DFT results

| Compound | Symmetry | System | Functional | Result |
|---|---|---|---|---|
| NaYbP2S6 | P-1 | - | vdW-DF2 | heat of formation -0.86 eV/atom |
| CoCaSi2 | Cmcm, No. 63 | - | DFT-r2SCAN | imaginary part of the interband dielectric function at 3 eV 12; imaginary part of the interband dielectric function at 5 eV 7.0 |
| Au4RbKCs2Se4 | Imm2, No. 44 | [100] axis strained uniaxially by +1% | optB86b-vdW | calculated E_g (direct) 1.923 eV |
| ScAl2GeNO | R-3m | - | DFT-PBEsol | volume 13.8 Å3/atom |